{"formula": "ordered AlSCl0.5Br0.5", "sg": "Cm", "xc": "HSE06+D3", "cell volume (12 atoms) [Å³]": 319.2}